DFT results

compound  symmetry  theory  result
monoclinic brownmillerite Ca2Co2O5  P2/c, No. 13  r2SCAN+U  average Bader charge of Ca 1.60 e; average Bader charge of Co 1.64 e; average Bader charge of O -1.29 e
Fm-3m Au(100) on P63mc MoN(10-10)  -  r2SCAN+rVV10  work of separation (WoS) 2.40 J/m2; shortest nearest-neighbor distance across the interface 2.17 Å